* RbOH (rubidium hydroxide) in P21/m, no. 11: r²SCAN+rVV10 enthalpy of formation -1.4 eV atom⁻¹ [measured: formation enthalpy = -98.9 kcal/mol, or -1.43 eV/atom (298 K)]